| Compound | Theory | Remark | Result |
|---|---|---|---|
| AlAsP (P content 12.5%)–GaAs heterointerface (substrate: GaAs(110)) | HSE06+SOC | - | conduction band offset Ec(GaAs) − Ec(AlAs0.875P0.125) -0.0511 eV; valence band offset Ev(AlAs0.875P0.125) − Ev(GaAs) -0.631 eV; calculated band gap Eg of AlAs0.875P0.125 1.99 eV; calculated band gap Eg of GaAs 1.30 eV |
| AlGaN (Al content 93.75%)–AlN heterointerface (substrate: AlN(0001)) | HSE06+SOC | - | conduction band offset Ec(AlN) − Ec(Al0.9375Ga0.0625N) 0.151 eV; calculated band gap Eg of Al0.9375Ga0.0625N 5.47 eV; calculated band gap Eg of AlN 5.64 eV |
| InAlAs (In content 12.5%)–Ge heterointerface (substrate: Ge(110)) | HSE06+SOC | this method failed a lab check: barrier for electrons | conduction band offset Ec(Ge) − Ec(In0.125Al0.875As) -0.036 eV |
| β-(Al0.75Ga0.25)2O3–β-(Al0.375Ga0.625)2O3 heterointerface (substrate: β-(Al0.375Ga0.625)2O3(−201)) | a dielectric-dependent hybrid+SOC | - | conduction band offset Ec(β-(Al0.375Ga0.625)2O3) − Ec(β-(Al0.75Ga0.25)2O3) -0.653 eV; calculated band gap Eg of β-(Al0.75Ga0.25)2O3 6.859 eV; calculated band gap Eg of β-(Al0.375Ga0.625)2O3 5.946 eV |